amorphous Hf<sub>0.82</sub>Zr<sub>0.1</sub>La<sub>0.08</sub>O<sub>0.94</sub>N<sub>0.68</sub> / r²SCAN+rVV10 (remark: a learned potential made the glass) / harmonic heat capacity (500 K): 0.306 J/(g K) / harmonic heat capacity (600 K): 0.316 J/(g K)
Au<sub>2</sub>Ag<sub>3</sub>Zn<sub>6</sub>, (001)-oriented film, thickness ≈ 10 Å, indices referred to the ordered cell, Pt substituted for the outermost Au / DFT (r2SCAN) / work function: 4.65 eV
monoclinic C<sub>13</sub>H<sub>12</sub>ClN<sub>3</sub>O<sub>3</sub> in No. 9 / DFT (r2SCAN) / r2SCAN gap without the coupling: 2.57 eV
trigonal Tm<sub>2</sub>O<sub>2</sub>S(0001)/tetragonal YVO<sub>4</sub>(100) heterostructure / r²SCAN+rVV10 with HSE06 band edges (remark: 4f levels left out) / valence offset (film less substrate): 2.31 eV / conduction offset (film less substrate): 1.99 eV